Calculated properties

Na<sub>5</sub>Eu<sub>4</sub>Si<sub>4</sub>O<sub>16</sub>F in I-4
functional: r2SCAN
effective density of states in the valence band at 300 K: 8e+20 cm⁻³
splitting between the top valence band and the next same-spin band: 0.00 eV
energy separation between the spin-up and spin-down valence-band maxima: 0.46 eV

TlAgIrF6 in C2
functional: r2SCAN
effective density of states in the valence band at 300 K: 3.2e+20 cm⁻³
splitting between the top valence band and the next same-spin band: 0.04 eV
energy separation between the spin-up and spin-down valence-band maxima: 0.18 eV

Al<sub>3</sub>Pu(BO<sub>3</sub>)<sub>4</sub> in C2
functional: r2SCAN
effective density of states in the valence band at 300 K: 1e+21 cm⁻³
splitting between the top valence band and the next same-spin band: 0.14 eV
energy separation between the spin-up and spin-down valence-band maxima: 2.62 eV